Formula; Space group; Functional; Result
orthorhombic Ag5ZnGa2; Pbam, #55; r2SCAN; "energy above hull 51 meV/atom; cohesive energy 2.67 eV/atom; states at Fermi level 0.28 per eV per atom; unenhanced Sommerfeld coefficient 5.20 mJ/(mol K²); density 9.33 g/cm³"
orthorhombic MnCo5Zn6; Immm, #71; r2SCAN; "energy above hull 48 meV/atom; cohesive energy 3.02 eV/atom; states at Fermi level 0.41 per eV per atom; unenhanced Sommerfeld coefficient 11.5 mJ/(mol K²); density 8.29 g/cm³"
monoclinic Ag3AuCl8; C2/m, #12; r2SCAN+rVV10; "energy above hull 15 meV/atom; cohesive energy 2.54 eV/atom; states at Fermi level 0.38 per eV per atom; unenhanced Sommerfeld coefficient 10.7 mJ/(mol K²); density 4.59 g/cm³; formation energy with spin-orbit coupling -0.564 eV/atom"
monoclinic Ag5BiSe5; C2/m, #12; r2SCAN; "energy above hull 82 meV/atom; cohesive energy 2.77 eV/atom; states at Fermi level 0.37 per eV per atom; unenhanced Sommerfeld coefficient 9.6 mJ/(mol K²); density 7.37 g/cm³; formation energy with spin-orbit coupling -0.087 eV/atom"
tetragonal CaZr4Zn5; P4/mmm, #123; r2SCAN; "energy above hull 23 meV/atom; cohesive energy 3.51 eV/atom; states at Fermi level 0.26 per eV per atom; unenhanced Sommerfeld coefficient 6.1 mJ/(mol K²); density 6.30 g/cm³"
orthorhombic LaAg10Zn2; Fmmm, #69; r2SCAN; "energy above hull 16 meV/atom; cohesive energy 2.84 eV/atom; states at Fermi level 0.36 per eV per atom; unenhanced Sommerfeld coefficient 11.0 mJ/(mol K²); density 9.31 g/cm³"
K4Ag3F10; I4/mmm; r2SCAN; "energy above hull 13 meV/atom; cohesive energy 3.36 eV/atom; states at Fermi level 0.24 per eV per atom; unenhanced Sommerfeld coefficient 9.5 mJ/(mol K²); density 3.93 g/cm³"
tetragonal MgCo2Al; P4/mmm, #123; r2SCAN; "energy above hull 168 meV/atom; cohesive energy 3.79 eV/atom; states at Fermi level 0.45 per eV per atom; unenhanced Sommerfeld coefficient 4.28 mJ/(mol K²); density 5.41 g/cm³"
orthorhombic HfFeSi2; Pnma, #62; r2SCAN; "energy above hull 45 meV/atom; cohesive energy 5.63 eV/atom; states at Fermi level 0.19 per eV per atom; unenhanced Sommerfeld coefficient 1.80 mJ/(mol K²); density 8.68 g/cm³; formation energy with spin-orbit coupling -0.536 eV/atom"
monoclinic Fe2Pd8Si; C2/m, #12; r2SCAN; "energy above hull 76 meV/atom; cohesive energy 4.50 eV/atom; states at Fermi level 0.54 per eV per atom; unenhanced Sommerfeld coefficient 14.1 mJ/(mol K²); density 10.38 g/cm³"
orthorhombic Ba3Zn4Ge4; Immm, #71; r2SCAN; "energy above hull 9 meV/atom; cohesive energy 3.02 eV/atom; states at Fermi level 0.22 per eV per atom; unenhanced Sommerfeld coefficient 5.6 mJ/(mol K²); density 5.89 g/cm³"
cubic UPuRuPd; F-43m, #216; r2SCAN; "energy above hull 97 meV/atom; cohesive energy 5.15 eV/atom; states at Fermi level 0.48 per eV per atom; unenhanced Sommerfeld coefficient 4.48 mJ/(mol K²); density 16.5 g/cm³; formation energy with spin-orbit coupling -0.416 eV/atom"